Calculated properties

DFT-PBE run on tetragonal InLiO (P4/mmm, No. 123) finished: volume of the unit cell (3 atoms) = 41.37 Å³
DFT-r2SCAN run on hexagonal AlGaLi4Pd2 (P-6m2, No. 187) finished: cell volume = 126.5 Å³, number of atoms in the cell = 8, volume per atom = 15.81 Å³